BaMgO2 (space group #129)
functional: DFT (r2SCAN)
lowest ω_opt(Γ) (< 0 if imaginary): 81.80 1/cm
average high-frequency dielectric constant: 3.693
orientationally averaged refractive index in the long-wavelength limit: 1.922
birefringence Δn (ne − no): 0.050

K4IClBr2 (space group #82)
functional: PET-OMat-S (machine-learned potential)
lowest ω_opt(Γ) (< 0 if imaginary): 35.54 1/cm